Computed values

Bi₂Sc₆N₃S₂ (space group P3̄m1, #164) by r2SCAN meta-GGA -> total magnetic moment 0.00 μB/formula unit
NiAl₃ (space group Pnma, #62) by r2SCAN meta-GGA -> total magnetic moment 0.00 μB/formula unit
Sc6Sn7Cl32 (space group P-3) by r2SCAN+rVV10 -> total magnetic moment 0.00 μB/formula unit
brownmillerite Ca₂FeAlO₅ by r2SCAN+U -> total magnetic moment 0.00 μB/formula unit
ZrTi₃O₈ (space group Cmmm, #65) by r2SCAN+U -> total magnetic moment 0.00 μB/formula unit
Co₂AgNi₆Cu₆ (space group Fmm2, #42) by r2SCAN meta-GGA (remark: another spin order may be lower) -> total magnetic moment 7.56 μB/formula unit
CaGd₂BeO₅ (space group I4/mcm, #140) by DFT (PBE) -> total magnetic moment 0.00 μB/formula unit
Ba2Mn3As2O2 (space group I4/mmm) by DFT (PBEsol) (remark: not the ground state) -> total magnetic moment 6.88 μB/formula unit
OH2SCl4 (space group P1) by r2SCAN+D3 -> total magnetic moment 0.00 μB/formula unit
GaVO₄ (space group I4̄, #82) by r2SCAN meta-GGA -> total magnetic moment 0.00 μB/formula unit
PoO₂ (space group Fm3̄m, #225) by r2SCAN meta-GGA -> total magnetic moment 0.00 μB/formula unit
TaMnAu₆ (space group C2/m, #12) by DFT-LDA (remark: another spin order may be lower) -> total magnetic moment 4.15 μB/formula unit